Simulation summary

crystal	symmetry	system	theory	remark	result
Hf₂Ni₅N	#147	-	DFT (r2SCAN)	-	volume 12.3 Å³/atom
β-mercury sulfide	#216	-	LDA+SOC	doubtful: it includes the strain energy of another functional's geometry	energy relative to the P3221 structure -23.91 meV/atom
TeSe₂	#166	electrons in the conduction band	r2SCAN + spin-orbit coupling	The undoped crystal's own electrons and holes change the coefficient by 10 μV/K or more up to 10¹⁸ per cm³ at 300 K, up to 10¹⁹ at 600 K and up to 10¹⁹ at 900 K, and the second set's often at heavier doping and lower temperature too. Those values hang on the gap, and on giving electrons and holes the same relaxation time. r2SCAN usually makes a gap too narrow. HSE06 gives these bands a gap of 0.25 eV	highest power factor over relaxation time (300 K) 8.8 ×10¹⁰ W/(m K² s); highest power factor over relaxation time (600 K) 22 ×10¹⁰ W/(m K² s); highest power factor over relaxation time (900 K) 35 ×10¹⁰ W/(m K² s)
Dy₂HfS₅	#62	-	DFT (r2SCAN)	-	formation energy -2.18 eV/atom
Pb₂Ti₃O₈	#12	O-site vacancy (V_O), Wyckoff position 8j (0.09, 0.23, 0.89)	r2SCAN+rVV10 with HSE06 band edges	further charges may be stable	transition level above valence band (+2/0) 2.32 eV; transition level below conduction band (+2/0) 0.50 eV
zircon-type ZrSiO₄	-	O-site vacancy (V_O), at the chemical potential limit most favorable to the defect	r2SCAN with HSE06 band edges	further charges may be stable	formation energy with Fermi level at valence band top (charge +2) -5.06 eV; formation energy with Fermi level at valence band top (charge +1) -1.60 eV; formation energy with Fermi level at valence band top (charge 0) 1.42 eV; formation energy with Fermi level at valence band top (charge -1) 7.28 eV; formation energy with Fermi level at valence band top (charge -2) 13.18 eV
NdMnGeH	#129	-	DFT (r2SCAN)	-	field gradient Vzz (Mn) 1.04 ×10²¹ V/m²; field gradient's asymmetry (Mn) 0.00; quadrupole coupling size (Mn) 8.30 MHz; highest NQR line (Mn) 2.49 MHz; field gradient Vzz (Ge) 4.72 ×10²¹ V/m²; field gradient's asymmetry (Ge) 0.00
BiNiIO₆	#163	temp. 300 K	DFT (r2SCAN)	-	median free path (heat carriers) 23 nm; median speed (heat carriers) 2.2 km/s; median lifetime (heat carriers) 10 ps
YMg₂MnH₈	#164	-	DFT (r2SCAN)	-	nearest neighbours (Mn–H) 1.61 Å; nearest neighbours (Mg–H) 1.96 Å; nearest neighbours (Y–H) 2.33 Å
La4Cu3MoO12	P21/m	-	DFT (r2SCAN)	-	bulk modulus 116 GPa
Zr₃Cu₄Zn₂	#164	-	DFT (r2SCAN)	-	states at the Fermi level per eV per atom of its element (Zr 4d) 0.87; states at the Fermi level per eV per atom of its element (Cu 3d) 0.11; states at the Fermi level per eV per atom of its element (Zn 3d) 0.015
AgS	#194	-	DFT (r2SCAN)	-	unscreened plasma energy of free electrons 3.10 eV; least unscreened plasma energy over polarisations 0.99 eV; lowest plasmon 1.66 eV; width of clear window above plasmon 0.00 eV; sunlight absorbed by an opaque piece 64 %; daylight through a 10 nm film 77 %
La₆MnSb₂	#189	-	r2SCAN + spin-orbit coupling	-	orbital moments (spins along a, Mn) -0.019 μB
AgPN2	I-42d	-	PBEsol, with the gap widened to HSE06's	-	electronic permittivity with the gap widened to HSE06's 5.3; static permittivity with the gap widened to HSE06's 11.5
CaGeSiO₅	#15	Ca antisite on the Ge site (Ca_Ge)	r2SCAN with HSE06 band edges	-	emission width at 300 K (electron capture at charge -1) 0.75 eV
cubic SrO (100) covered by hexagonal Ta₄AlC₃ (0001)	-	-	r2SCAN+rVV10	-	shortest distance across 2.02 Å; interface dipole 3.34 eV
K₂TaAlO₆	#225	-	hybrid DFT (HSE06)	-	density of states within about 0.2 eV of the Fermi level 0.435 states/eV per atom
FePd₃	#44	-	DFT (r2SCAN)	-	mean Bader basin volume (Fe) 10.8 Å³; mean Bader basin volume (Pd) 15.7 Å³
As₂Se₃ (arsenic triselenide)	#12	-1% [010] uniaxial strain	HSE06+D3(BJ)	-	lowest optical phonon at the zone centre (negative if imaginary) 52.95 cm⁻¹
Cr₃O₄ (chromium(II,III) oxide)	#141	-	r2SCAN+U	-	elastic constant (C11) 343 GPa; elastic constant (C12) 175 GPa; elastic constant (C13) 123 GPa; elastic constant (C33) 164 GPa; elastic constant (C44) 73.6 GPa; elastic constant (C66) 84.0 GPa
Zr₂AuGa	#123	-	DFT (r2SCAN)	-	interband ε2 (0.5 eV) 43; interband ε2 (0.75 eV) 29; interband ε2 (1 eV) 32; interband ε2 (1.25 eV) 30; interband ε2 (1.5 eV) 19; interband ε2 (2 eV) 20
Sn₂Ge₇C₃	#8	Si replacing C (Si_C) (site 2 of 3), substitution level 1/9	DFT (LDA)	-	density of states within about 0.4 eV of the Fermi level 0.077 states/eV per atom
PtSnS	#29	hole-type charge carriers	r2SCAN + spin-orbit coupling	The undoped crystal's own electrons and holes change the coefficient by 10 μV/K or more up to 10¹⁹ per cm³ at 900 K, and the second set's often at heavier doping and lower temperature too. Those values hang on the gap, and on giving electrons and holes the same relaxation time. r2SCAN usually makes a gap too narrow. HSE06 gives these bands a gap of 1.03 eV	Seebeck coefficient at 900 K (doping 1e+18 per cm³) 31 μV/K; Seebeck coefficient at 900 K (doping 1e+19 per cm³) 484 μV/K; Seebeck coefficient at 900 K (doping 1e+20 per cm³) 336 μV/K; Seebeck coefficient at 900 K (doping 1e+21 per cm³) 147 μV/K
Ca₂AgZn₃Al₄	#115	-	DFT (r2SCAN)	-	resistivity times mean free path along worst axis 15.2 ×10⁻¹⁶ Ω m²